Computed values

At the DFT-r2SCAN level, Y3Ru2Hg (space group P4/mmm) shows an E_above_hull of 0.0 meV/atom, a cohesive energy of 4.68 eV atom⁻¹, a DOS(EF) of 0.58 per eV per atom, a band value of the electronic specific heat coefficient of 8.16 mJ/(mol K²), a mass per unit volume of 8.60 g/cc and a spin-orbit-corrected formation energy per atom of -0.470 eV atom⁻¹.